Computed values

Crystal	Symmetry	Case	Method	Result
monoclinic BClDy<sub>4</sub>O<sub>7</sub>	P2<sub>1</sub>/c	-	r2SCAN meta-GGA	field gradient Vzz (B) 2.79 ×10²¹ V/m²; field gradient's asymmetry (B) 0.06; quadrupole coupling size (B) 2.74 MHz; highest NQR line (B) 1.37 MHz; field gradient Vzz (Cl) 3.28 ×10²¹ V/m²; field gradient's asymmetry (Cl) 0.28
orthorhombic BaGaN	Cmcm	-	r2SCAN+rVV10	shear modulus 28 GPa; Young's modulus 73 GPa
trigonal MoNb<sub>2</sub>Ti<sub>6</sub>	P-3m1	-	r2SCAN meta-GGA	states at the Fermi level 1.27 per eV per atom
monoclinic HfMg<sub>2</sub>O<sub>4</sub>	C2/m	self-trapped hole polaron	r2SCAN meta-GGA	trapping energy 0.77 eV; level above valence band 2.25 eV; distortion energy 1.48 eV; hopping barrier 0.24 eV
CuPd(110) on Ta-ended TaN(10−11) (tungsten carbide structure)	-	-	r2SCAN+rVV10	work of separation 4.37 J/m²; work of adhesion (at most twice the metal's surface energy) 3.90 J/m²; contact angle 0 degrees; spacing 2.22 Å
tetragonal InNb<sub>4</sub>Ta<sub>3</sub>	P4/mmm	-	r2SCAN meta-GGA	colour CIELAB (L*) 80; colour CIELAB (a*) -1; colour CIELAB (b*) 10; colour CIELAB (C*) 10
cubic InIrTi<sub>6</sub>	Pm-3	-	r2SCAN meta-GGA	nearest neighbours (Ti–Ti) 2.41 Å; nearest neighbours (Ti–Ir) 2.83 Å; nearest neighbours (Ti–In) 2.89 Å
tetragonal Ni<sub>3</sub>Zn	I4/mmm	-	r2SCAN meta-GGA	bulk modulus 192 GPa
Sr3WO6	R-3	at 600 K	r2SCAN meta-GGA	median free path (heat carriers) 31 nm; median speed (heat carriers) 2.5 km/s; median lifetime (heat carriers) 11 ps
TlScCr2O8	P-3m1	-	r2SCAN meta-GGA	distance to the next valence band 0.08 eV
Ca2RhZrO6	P21/c	-	r2SCAN meta-GGA	mean phonon frequency 329 cm-1; Debye temperature of the mean phonon frequency 631 K; widest phonon gap 129 cm-1; zero point energy 61.1 meV/atom; isochoric specific heat at 298 K 0.537 J/(g K)
tetragonal Fe<sub>5</sub>Ga<sub>2</sub>Zn	I4/mmm	-	r2SCAN meta-GGA	magnetisation 1.46 T; spin polarisation at Fermi level -18 %